Simulation summary

Within r2SCAN+rVV10, YNiTiS5 (space group P3) is found to have a max. atomic moment of 0.55 μ_B and a magnitude of the spin polarisation P at the Fermi energy of 14 %.